Computed values

When antiperovskite Ca$_{3}$SnO is calculated with DFT-r2SCAN, the calculated density is 3.79 g cm⁻³, the E$_{compound}$ − E$_{competing}$ phases is -60 meV atom⁻¹ and the cohesion energy is 4.28 eV per atom.

When chalcopyrite CuBSe$_{2}$ is calculated with r2SCAN+rVV10, the volume is 16.7 Å³/atom.

We ran r2SCAN+rVV10 on amorphous Si$_{21}$Sb$_{13}$Te$_{66}$ (remark: a learned potential made the glass; this method failed its lab check; its conductivities tend to be low) and found that its Allen–Feldman (AF) thermal conductivity at T = 300 K is 0.120 W/mK and its thermal diffusivity α at 300 K is 0.110 mm²/s.

When a film of NbCo$_{2}$ on α-Ga$_{2}$O$_{3}$(0001) is calculated with r2SCAN with HSE06 band edges (remark: this method failed its lab check), the Schottky barrier to the conduction band is 0.82 eV and the Schottky barrier to the valence band is 3.80 eV.

We ran DFT-r2SCAN on Rb$_{2}$Co$_{2}$PtS$_{4}$ (rubidium cobalt platinum sulfide) in Fmmm, #69 and found that its total magnetic moment per atom is 0.00 Bohr magnetons per atom.

When the InSe(0001) (P-6m2)/CaF$_{2}$(111) (Fm-3m) interface is calculated with r2SCAN+rVV10, the separation work is 0.29 J m⁻², the shortest nearest-neighbor distance across the interface is 3.38 Å and the interfacial dipole energy is -0.06 eV.

We ran r2SCAN+rVV10 on the Ni$_{2}$Si(001) (Pnma)/SrCaSn(100) (Pnma) interface and found that its shortest nearest-neighbor distance across the interface is 2.64 Å and its interfacial dipole energy is 2.70 eV.

We ran r2SCAN+U on NiMn$_{2}$V$_{3}$(PO$_{4}$)$_{6}$ in R3, #146 and found that its calculated E$_{g}$ is 1.20 eV.

When Ni$_{2}$PtS$_{6}$ (nickel platinum sulfide) in C2/m, #12 (T/K = 600) is calculated with r2SCAN+rVV10, the frequency at 50% cumulative lattice thermal conductivity is 76 1/cm and the frequency at 90% cumulative lattice thermal conductivity is 160 1/cm.

We ran r2SCAN+rVV10 on CsK2Ag3Sb2 in R-3m and found that its volume is 31.7 Å³/atom.

When vanadium tetraphosphide (VP$_{4}$) in C2/c, #15 is calculated with DFT-r2SCAN, the calculated density is 3.51 g cm⁻³ and the cohesion energy is 4.09 eV per atom.

We ran HSE06 with spin–orbit coupling on CuAlZrS$_{4}$ (copper aluminum zirconium sulfide) in Imma, #74 and found that its Seebeck coefficient S of the undoped material at 600 K is -212 μV K⁻¹ and its Seebeck coefficient S of the undoped material at 900 K is -125 μV K⁻¹.

When La3Co2O9 in Cc is calculated with r2SCAN+U, the energy above hull (E$_{hull}$) is 96 meV atom⁻¹ and the calculated density is 6.96 g cm⁻³.

We ran r2SCAN+rVV10 on LaY$_{2}$Se$_{4}$ (lanthanum yttrium selenide) in Cmcm, #63 and found that its perceptual lightness L* is 47, its CIELAB a* is 0.00, its CIELAB b* is -10 and its CIE 1976 a,b chroma is 10.

When the (10-12) surface of quartz-type BAsO4 in P3121 (ending in O over O and BAsO4, from the bulk band edges) is calculated with DFT-r2SCAN, the surface electron affinity is 5.13 eV.

We ran DFT-r2SCAN on CrB-type HfAl and found that its rigidity modulus is 81.4 GPa, its modulus of elasticity is 201 GPa, its ν is 0.23, its calculated density is 9.09 g cm⁻³, its bulk modulus is 124 GPa and its universal anisotropy is 0.58. Experiment gives it a density of 9.042 g/cm³ (X-ray).

We ran DFT-r2SCAN on the Sr-Mg-Pd compound SrMgPd$_{2}$ in R-3m, #166 and found that its volume is 23.2 Å³/atom.

We ran DFT-HSE06 on Sb$_{2}$TeSe$_{2}$ in R3m, #160 and found that its calculated smallest direct band-gap energy E$_{g}$,dir is 0.64 eV.

We ran r2SCAN+rVV10 on Ho$_{6}$HgS$_{4}$ (holmium mercury sulfide) in Cmcm, #63 (remark: 4f moments left out) and found that its total magnetic moment per atom is 0.00 Bohr magnetons per atom.

We ran r2SCAN+rVV10 on Co$_{2}$VS$_{3}$ (cobalt vanadium sulfide) in P2$_{1}$/m, #11 and found that its heat of formation is -0.65 eV per atom.

We ran evGW0@r2SCAN on Ag2HgSnS2Te2 in C2 and found that its calculated E$_{g}$ is 0.33 eV.

We ran HSE06 with spin–orbit coupling on Ba$_{4}$P$_{2}$O in Cmce, #64 and found that its intrinsic Seebeck coefficient along the a axis at 900 K is -596 μV K⁻¹ and its thermopower S (undoped, c direction, 900 K) is -578 μV K⁻¹.

When the Ba-Zn-Al compound Ba$_{4}$Zn$_{5}$Al in I4mm, #107 is calculated with DFT-r2SCAN, the zz component of the Ba electric-field-gradient tensor in its principal axis system is -3.15 ×10²¹ V/m², the quadrupole asymmetry parameter for barium is 0.03, the magnitude of the Ba quadrupole coupling constant is 18.0 MHz, the maximum barium nuclear quadrupole resonance (NQR) frequency is 8.99 MHz, the zz component of the Al electric-field-gradient tensor in its principal axis system is -0.92 ×10²¹ V/m² and the quadrupole asymmetry parameter for aluminum is 0.00.

We ran DFT-r2SCAN on the (010) surface of Ti$_{5}$Sb (titanium antimonide) in C2/m, #12 and found that its work function is 4.00 eV.

When Sc3Zr2NbN6 in C2/m is calculated with DFT-r2SCAN, the 3d-projected local density of states at the Fermi level per eV per scandium atom is 0.23, the 4d-projected local density of states at the Fermi level per eV per zirconium atom is 0.37, the 4d-projected local density of states at the Fermi level per eV per niobium atom is 1.48 and the 2p-projected local density of states at the Fermi level per eV per nitrogen atom is 0.12.

We ran DFT (LDA) on Cu$_{3}$AsSe$_{4}$ in Pm, #6 (with the lattice vectors of Cu$_{3}$AsS$_{4}$) and found that its mean density of states in a window of roughly ±0.2 eV centred on E$_{F}$ is 0.549 states/eV per atom.

When Ba2SnF8 in C2/m is calculated with DFT-r2SCAN, the zz component of the Ba electric-field-gradient tensor in its principal axis system is 12.3 ×10²¹ V/m², the quadrupole asymmetry parameter for barium is 0.22, the magnitude of the Ba quadrupole coupling constant is 70.2 MHz, the maximum barium nuclear quadrupole resonance (NQR) frequency is 35.4 MHz, the zz component of the Sn electric-field-gradient tensor in its principal axis system is -7.37 ×10²¹ V/m² and the quadrupole asymmetry parameter for tin is 0.44.

When NiV3O8 in C2 is calculated with r2SCAN+U, the AFM ordering temperature (T$_{N}$) is 12 K, the MFA critical temperature T$_{c}$ is 21 K, the Curie–Weiss temperature is -27 K, the energy width of the spin-wave spectrum is 9.6 meV, the maximum spin wave speed c$_{max}$ is 5.5 km s⁻¹ and the lowest magnon velocity is 0.70 km s⁻¹.

When Sr$_{11}$Os$_{4}$O$_{24}$ (strontium osmium oxide) in C2/c, #15 is calculated with DFT-r2SCAN, the nearest-neighbour bond length d(Os–O) is 1.85 Å and the nearest-neighbour bond length d(Sr–O) is 2.37 Å.

When Pd$_{2}$ZrSe$_{3}$ (palladium zirconium selenide) in P2$_{1}$/m, #11 is calculated with r2SCAN+rVV10, the zz component of the Zr electric-field-gradient tensor in its principal axis system is 2.47 ×10²¹ V/m², the quadrupole asymmetry parameter for zirconium is 0.30, the magnitude of the Zr quadrupole coupling constant is 10.5 MHz and the maximum zirconium nuclear quadrupole resonance (NQR) frequency is 3.10 MHz.

We ran DFT-r2SCAN on the Sc-Ir-Zn compound Sc$_{3}$IrZn$_{2}$ in P-3m1, #164 and found that its calculated density is 7.19 g cm⁻³, its E$_{compound}$ − E$_{competing}$ phases is -16 meV atom⁻¹, its cohesion energy is 4.38 eV per atom and its electronic DOS g(E$_{F}$) is 0.34 per eV per atom.

When Cl on F's site in MgF2 in Pbcn is calculated with r2SCAN with HSE06 band edges, the N$_{unpaired}$ (q = +2) is 0.00, the N$_{unpaired}$ (q = +1) is 1 and the N$_{unpaired}$ (q = 0) is 0.00.